{"formula": "Zn4TeS3", "sg": "P-43m", "xc": "r2SCAN+rVV10", "formation energy [eV per atom]": -0.81}
{"formula": "MgYRhCu", "sg": "F-43m", "xc": "TM", "formation energy [eV per atom]": -0.32}
{"formula": "LaTiS3", "sg": "Pnma", "xc": "r²SCAN", "formation energy [eV per atom]": -2.06}
{"formula": "HfZr2NbN4", "sg": "Pmm2", "xc": "GGA-PBEsol", "formation energy [eV per atom]": -1.71}